Simulation summary

Crystal; Symmetry; Functional; Result
Au₂BaTe₂; Pnma; r2SCAN+rVV10; "effective mass of electrons along the crystallographic c axis 0.12 m_0; electron effective mass along the b axis 0.14 m_0; electron m* (∥ a) 0.42 m_0"
Br₆I₂In₃U; C2/m; r2SCAN+U; "me* at 15° from [101̄] 0.28 m_0; electron effective mass along the b axis 0.75 m_0; me* at 31° from [101] 7.0 m_0"
K₂LiO₁₂Pu₃; R3̄m; r2SCAN; electron effective mass in the ab plane 1.7 m_0
F₂MgO₂; C2/m; r2SCAN+rVV10; "electron m* (∥ a) 2.5 m_0; electron effective mass along the b axis 5.0 m_0"